Simulation summary

- orthorhombic ScYSiS (No. 63): r²SCAN K_0 101 GPa
- InSe on CdPSe3: r2SCAN+rVV10 interlayer binding energy 11.89 meV/Å^2, d_interlayer 3.523 angstrom, dipole-induced potential step at the interface 0.041 eV
- rhombohedral HgCdSTe (No. 160), biaxially strained by -2.4% in the (101̄0) plane: GGA-PBEsol cell volume per atom 29 Å3/atom
- (YₓLu₁₋ₓ)₂O₃ (x = 0.104) (No. 206), disordered solid solution: r²SCAN mixing energy 1.2 meV/atom, interaction parameter of mixing Ω_mix 0.032 eV per shared site, density 9.02 g/cm3, excess volume relative to Vegard's law 0.0 %